We ran PBEsol on YFe2Si2 in I4/mmm and found that its total moment μ_tot is 0.00 μB per formula unit.

When Os1 Sc3 Te2 Y3 in P6̄2m is calculated with r2SCAN, the total magnetic moment is 0.00 μB per formula unit.

When Br2 Dy1 H1 in P6₃/mmc is calculated with rVV10 (remark: another spin order may be lower), the net magnetic moment is 5.00 μB per formula unit.

When RhO(PO4) in C2/c is calculated with r2SCAN, the magnetic moment is 1.30 μB/formula unit.

When CeNb2O6 in Pnma is calculated with r2SCAN+U (remark: the magnetic order is undecided), the net magnetic moment is 1.4 μB/formula unit.

When Al1 Co1 Pt1 Ru1 in F4̄3m is calculated with SOGGA (remark: another spin order may be lower), the net moment per formula unit is 1.62 μB.

We ran r2SCAN on Cu1 N8 S5 Zr8 in R3m and found that its total spin moment per formula unit is 0.00 μB.

We ran PBEsol on ScCoPtGa in F-43m (remark: other calculations of this phase find no net moment) and found that its magnetic moment is 1.01 μB per formula unit.